Computed values

When rhombohedral AuBa₂P (space group R-3m, No. 166) is calculated with DFT (PBEsol), the volume of the unit cell (hexagonal axes) is 419.4 Å³ and the number of atoms in the cell is 12.

When rhombohedral Sn₂MgLi₂Se₄ (space group R3m, No. 160) is calculated with r2SCAN+rVV10, the unit cell volume (hexagonal axes, 27 atoms) is 608.3 Å³ and the volume per atom is 22.53 Å³.

When KTlO2 (space group P-3m1) is calculated with MS2, the unit cell volume is 64.25 Å³, the number of atoms in the cell is 4 and the volume per atom is 16.06 Å³.

When monoclinic Al₂GaSb₃ (space group Cm, No. 8) is calculated with DFT (PBEsol), the unit cell volume is 698.0 Å³ and the number of formula units Z is 4.